Calculated properties

With r²SCAN, we obtain for tetragonal Zr₂MnZn (P4/mmm) a cell volume V of 74.44 Å³ and a number of atoms in the cell of 4.
Calculations on orthorhombic Al₃BP₄ (Pmm2) with GGA-PBEsol yield a cell volume V of 143.8 Å³ and a number of atoms in the cell of 8.